Simulation summary

r²SCAN run on Lu11Y5O24 (space group C2, monoclinic) finished: electron Fröhlich parameter αe = 1.76, polaron binding energy E_pol (electron) = 128 meV, m*_pol (electron) = 0.67 m0, valence-band Fröhlich constant = 5.01, hole polaron stabilization energy = 382 meV, m_pol (holes) = 16 m0
r²SCAN run on Sr2Zr3O8 (space group C2/m, monoclinic) finished: electron Fröhlich parameter αe = 3.55, polaron binding energy E_pol (electron) = 260 meV, m*_pol (electron) = 3.2 m0, valence-band Fröhlich constant = 4.87, hole polaron stabilization energy = 366 meV
r²SCAN+rVV10 and r²SCAN run on BaTeS3 (space group Pna2_1, orthorhombic) finished: electron Fröhlich parameter αe = 1.16, polaron binding energy E_pol (electron) = 31 meV, m*_pol (electron) = 0.56 m0, valence-band Fröhlich constant = 1.13, hole polaron stabilization energy = 30 meV, m_pol (holes) = 0.51 m0
r²SCAN run on Ga7AlO12 (space group P-1) finished: electron Fröhlich parameter αe = 1.30, polaron binding energy E_pol (electron) = 100 meV, m*_pol (electron) = 0.36 m0, valence-band Fröhlich constant = 5.15, hole polaron stabilization energy = 420 meV, averaged LO-phonon energy ELO = 75 meV